Computed values

HfPd$_{2}$Al [P6$_{3}$/mmc, hexagonal] by r²SCAN -> cell volume 134.2 Å³, number of formula units Z 2
TaW2 [I4/mmm] by r²SCAN -> cell volume (Z = 2) 98.91 Å³, volume per atom 16.49 Å³
LaTi$_{2}$S$_{4}$I [P4/mmm, tetragonal] by PBEsol -> cell volume (Z = 1) 204.9 Å³
Zn15RhO16 [Cm] by r²SCAN -> cell volume 766.7 Å³, number of atoms in the cell 64
Ti$_{6}$AlSiC$_{4}$ [P-6m2, hexagonal] by WC -> cell volume (Z = 1) 146.6 Å³
ZrHfO4 [R-3m] by PBEsol -> cell volume (hexagonal axes) 193.2 Å³, number of atoms in the cell 18, volume per atom 10.73 Å³
SrMg$_{2}$As$_{2}$O$_{8}$ [R-3, rhombohedral] by r²SCAN+D3(BJ) -> cell volume (hexagonal axes, Z = 3) 462.7 Å³
Sc3AlN4 [C2/m] by PBEsol -> cell volume 167.8 Å³, number of atoms in the cell 16, volume per atom 10.49 Å³
GaSc$_{3}$B$_{2}$N$_{6}$ [Cm, monoclinic] by PET-OMAD-S+D3(BJ) (machine-learned potential) -> cell volume 244.6 Å³, number of atoms in the cell 24
KHS [Pmm2] by PET-OMAD-S+D3(BJ) (machine-learned potential) -> cell volume (3 atoms) 56.74 Å³, volume per atom 18.91 Å³
P$_{2}$Se$_{3}$ [P2$_{1}$/c, monoclinic] by r²SCAN+rVV10 -> cell volume (Z = 4) 505.4 Å³
SnPtS$_{4}$ [C2/m, monoclinic] by PET-MAD-S 1.6+D3(BJ) (machine-learned potential) -> cell volume (24 atoms) 500.0 Å³
Np3O8 [Pm] by r²SCAN -> cell volume (Z = 1) 165.0 Å³
Au3Zn [P4/mmm] by HISS -> cell volume 66.34 Å³, number of atoms in the cell 4
Ni$_{6}$Zn$_{2}$Ge [P-62m, hexagonal] by r²SCAN -> cell volume 102.2 Å³, number of formula units Z 1
K$_{2}$Ba(O$_{2}$)$_{2}$ [I4/mmm, tetragonal] by r²SCAN -> cell volume (14 atoms) 348.6 Å³